DFT results

| Formula | Symmetry | System | expt. | Functional | Remark | Result |
|---|---|---|---|---|---|---|
| Sc<sub>4</sub>PtGe<sub>3</sub> (scandium platinum germanide) | Pmm2 | - | - | r²SCAN | - | states at the Fermi level 0.59 per eV per atom |
| FeV<sub>3</sub>O<sub>8</sub> (iron vanadium oxide) | P-1 | - | - | r2SCAN+U | - | bulk over shear modulus 2.57; longitudinal sound speed 7.82 km/s; transverse sound speed 3.96 km/s; mean sound speed 4.44 km/s; Debye temperature 585 K; minimum lattice thermal conductivity 1.7 W/(m K) |
| Ti<sub>8</sub>CoAg<sub>3</sub> intermetallic | P4/mmm | - | - | r2SCAN + spin-orbit coupling | - | orbital moments (spins along c, Co) 0.034 μB |
| CaSc<sub>2</sub>PaS<sub>6</sub> (calcium scandium protactinium sulfide) | R3 | - | - | r²SCAN | - | magnetisation 0.049 T |
| Ba2 Ge1 Se4 | P2<sub>1</sub>/m | P dopant on a Se site (site 2 of 3), on 1 of 16 sublattice sites | - | LDA | doubtful: it includes the strain energy of another functional's geometry | substitution energy 2.32 eV |
| Ag1 F1 H1 O1 | P2<sub>1</sub>2<sub>1</sub>2<sub>1</sub> | - | - | r2SCAN shifted to the HSE06 gap | - | calculated onset above band gap 0.08 eV; onset of direct absorption at 10 per μm 1.81 eV; direct absorption at 589 nm 20 per μm; efficiency of an ideal solar cell 0.5 μm thick by direct absorption 25.7 % |
| AgBi3O6 | P2/m | - | - | r2SCAN shifted to the HSE06 gap | - | calculated onset above band gap 0.15 eV; onset of direct absorption at 10 per μm 1.77 eV; direct absorption at 589 nm 11 per μm; efficiency of an ideal solar cell 0.5 μm thick by direct absorption 26.4 % |
| Sr2CuO2F2 | I4/mmm | - | - | PBEsol+U | without LO-TO splitting | top optical phonon 480 cm-1 |
| (101) Bi2 O1 S2 surface | P4/nmm | top layer BiS, then O, from the bulk band edges | - | r2SCAN+rVV10 | - | surface ionization energy 5.18 eV |
| hexagonal AlN(0001)B/6H SiC(0001)A, coincidence cell 3 | - | - | - | r2SCAN+rVV10 with HSE06 band edges | - | valence offset (film less substrate) -2.45 eV; conduction offset (film less substrate) 0.283 eV |
| Sc<sub>2</sub>AuGe<sub>2</sub> (scandium gold germanide) | P4/mbm | - | - | r²SCAN | - | plasma frequency 3.67 eV; rms Fermi velocity 4.61 ×10⁵ m/s; resistivity times mean free path 17.5 ×10⁻¹⁶ Ω m²; lowest plasma frequency 3.60 eV; highest plasma frequency 3.71 eV; resistivity times mean free path along best axis 15.8 ×10⁻¹⁶ Ω m² |
| ordered CdS<sub>0.4</sub>Se<sub>0.4</sub>Te<sub>0.2</sub> | R3m | - | - | GGA-PBEsol | - | lowest optical phonon at the zone centre (negative if imaginary) 39.61 cm⁻¹ |
| LiMnVF<sub>6</sub> (lithium manganese vanadium fluoride) | P4<sub>2</sub>nm | - | - | r2SCAN+U | - | Neel temperature 11 K; mean field temperature 17 K; Curie Weiss temperature -9.4 K; magnon bandwidth 4.6 meV; fastest magnon speed 0.50 km/s; slowest magnon speed 0.41 km/s |
| Sc<sub>3</sub>Hf<sub>3</sub>NbN<sub>8</sub> (scandium hafnium niobium nitride) | R-3m | - | - | r²SCAN | - | elastic constant (C11) 467 GPa; elastic constant (C12) 112 GPa; elastic constant (C13) 108 GPa; elastic constant (C33) 407 GPa; elastic constant (C44) 157 GPa; elastic constant (C14) -4.2 GPa |
| Br1 C3 N1 | P2<sub>1</sub>/m | external pressure of 2 GPa | - | HSE06+D3 | - | lowest optical phonon at the zone centre (negative if imaginary) 41.80 cm⁻¹ |
| At3 Ba1 | P2<sub>1</sub>/m | - | - | r2SCAN+rVV10 | - | states at the Fermi level per eV per atom of its element (Ba 5d) 0.008; states at the Fermi level per eV per atom of its element (At 6p) 0.14 |
| Fe2Pt | Fd-3m | - | - | PET-OMat-S (machine-learned potential) | - | volume 12.9 Å³/atom |
| ordered IrGa<sub>0.5</sub>Al<sub>0.5</sub> | P4/mmm | - | - | optB88-vdW | - | volume 14.2 Å³/atom |
| La3 Sb2 Te1 | P-3m1 | - | - | r2SCAN+rVV10 | - | states at Fermi level with spin-orbit coupling 0.34 per eV per atom |
| gold(I) sulfide (Au<sub>2</sub>S) | P4/nmm | - | - | r2SCAN+rVV10 | - | absorption of a small sphere in water (400 to 700 nm) 7.4 μm²/μm³; absorption of a small sphere in water (700 to 1350 nm) 2.1 μm²/μm³ |
| lanthanum nickel manganite (La<sub>2</sub>NiMnO<sub>6</sub>) | P2<sub>1</sub>/c | at 300 kelvin | - | r2SCAN+U | - | frequency below which heat is carried (50%) 62 cm-1; frequency below which heat is carried (90%) 233 cm-1 |
| hexagonal YCu<sub>5</sub>(0001) grown on cubic CdS(111)B, coincidence cell 2 | - | - | - | r2SCAN+rVV10 | - | shortest distance across 2.32 Å; interface dipole -0.812 eV |
| ZnTe | F-43m | - | formation enthalpy -119.2 kJ/mol, or -0.6177 eV/atom (zincblende, 298 K) | r2SCAN+D3 | - | energy of formation -0.53 eV/atom |
| fluorite-type radium fluoride | - | at 300 kelvin | - | r²SCAN | - | cubic forces at classical thermal displacements percent of harmonic 25; four phonon percent of heat carrying phonons scattering 11; tunnelling percent of conductivity 1 |
| In<sub>2</sub>TlAl<sub>2</sub>Sb<sub>5</sub> (indium thallium aluminum antimonide) | Imm2 | - | - | r²SCAN | - | volume 33.1 Å³/atom |
| iron phosphate (FePO<sub>4</sub>) | Pc | - | - | HSE | - | calculated least direct gap 4.38 eV |
| MgZr<sub>2</sub>Co<sub>2</sub> intermetallic | Immm | - | - | r²SCAN | - | mean Bader basin volume (Mg) 6.0 Å³; mean Bader basin volume (Zr) 16.8 Å³; mean Bader basin volume (Co) 22.6 Å³ |
| CsCl-type barium telluride | - | external pressure of 1.5 GPa | - | r2SCANh | - | calculated band gap 1.56 eV |
| SrThBr6 | C2/m | - | - | HSE06+D3(BJ) | - | lowest optical phonon at the zone centre (negative if imaginary) 22.87 cm⁻¹ |
| ordered SrPtAl<sub>1.5</sub>Ga<sub>0.5</sub>Si | C2 | - | - | PET-OMat-S (machine-learned potential) | - | shear modulus (Hill average) 42.93 GPa; Young's modulus (Hill average) 110.1 GPa; highest zone-centre vibration of the computed cell 331.8 cm⁻¹; energy of mixing from SrPtAl2Si and SrPtGa2Si in the I4mm structure 1.749 meV/atom; Poisson's ratio (Hill average) 0.282; longitudinal speed of sound in a polycrystal 4.693 km/s |
| RbFeZrSe<sub>3</sub> (rubidium iron zirconium selenide) | P2<sub>1</sub>/m | - | - | r2SCAN+rVV10 | - | electron density of states mass 1.5 m_e; effective density of conduction states at 300 K 4.6e+19 per cm³; distance to the next conduction band of its spin 0.12 eV; hole mass 7.9 m_e; hole density of states mass 5.3 m_e; effective density of valence states at 300 K 3.1e+20 per cm³ |
| Cd2 S2 Te1 Zn1 | P3m1 | - | - | r²SCAN | - | lattice constant a 4.183 Å; lattice constant c 10.46 Å |